Computed values

Calculations on Li5Mg3 [Cmmm] with DFT-PBEsol yield a polycrystalline transverse sound velocity of 3.078 km/s and an elastic-constant Debye temperature TD of 377.5 K.
With DFT-r2SCAN, we obtain for orthorhombic AgLiO2 [Imm2] a calculated direct band gap of 1.02 eV.
With r2SCAN+rVV10, we obtain for hexagonal Mo2TaCuS6 [P63/mcm] a ΔEf of -1.0 eV/atom.
With linear response in PBEsol, we obtain for trigonal Pb2NbTi3C2 [P3m1] an electron-phonon interaction constant λ of 0.57.
Calculations on cubic HgSr [Pm-3m] with r2SCAN, for the best-conducting or the mean polarisation yield an energy of the lowest-lying plasmon mode for the most conducting or the mean polarization of 3.99 eV.
With r2SCAN+U, we obtain for triclinic Mo3Mn2O9F4 [P1] a site magnetic moment (max.) of 4.15 μ_B, a saturation magnetization of 0.00 T and an E(lowest non-FM order) − E(FM) of -18 meV per magnetic atom.
Calculations on Ti3NbN4 [Pm-3m] with DFT-PBEsol (remark: without LO-TO splitting) yield a highest phonon wavenumber at q = 0 (without LO–TO splitting) of 583 cm⁻¹.
Calculations on monoclinic Lu2BaF8 [C2/m] with DFT-r2SCAN yield a ΔEf of -4.4 eV/atom.
Calculations on MnPdCuIn [F-43m] with DFT-r2SCAN yield a shear modulus μ of 33 GPa and an elastic modulus of 91 GPa.
With DFT-PBEsol, we obtain for tetragonal BAl2P2As [I-4m2] a ΔEf of -0.2 eV/atom.
Calculations on tetragonal ThBi3O4F5 [P4/n] with DFT-HSE06 yield a calculated energy gap of 4.1 eV.
Calculations on TiN (titanium nitride) (uniaxial [001] strain of +3.6%, laterally clamped) with DFT-PBEsol yield a phonon contribution to the basal-plane electrical resistivity at 300 K of 15.88 μΩ cm, a phonon-limited electrical resistivity ρc at 300 K of 26.10 μΩ cm, an e-ph coupling constant of 0.816 and a mean free path of electrons at 300 K of 3.480 nm. In experiments on unstrained TiN (face-centred cubic, Fm-3m), the resistivity is 21.7 μΩ cm. In experiments on unstrained TiN (rock-salt, Fm-3m), the resistivity is 25 μΩ cm.
With r2SCAN+rVV10, we obtain for KAgI2 [C2/c] a volumetric mass density of 4.39 g cm⁻³, an energy relative to competing phases of 33 meV atom⁻¹ and a cohesive energy per atom of 2.70 eV/atom.
With DFT-PBEsol, we obtain for cubic Cs2HfI6 (cesium hafnium iodide) [Fm-3m] a lowest ω_opt(Γ) (< 0 if imaginary) of 14.59 cm⁻¹.
Calculations on cubic Li8I7Cl [Fm-3m] with DFT-PBE yield a me* of 0.41 mₑ.
With Boltzmann equation in PET-MAD, on a structure that the potential relaxed and DFT didn't, we obtain for tetragonal LaVO4 [I41/amd] (temperature: 300) a κC/(κP + κC) at 300 K (phonon BTE, ML potential) of 5 %, a proportion of heat-carrying phonon scattering due to 4-phonon interactions at 300 K (Peierls-Boltzmann equation, machine-learning force field) of 12 % and a MLIP-BTE mean free path Λ50 at 50% thermal conductivity accumulation at 300 K of 24.6 nm.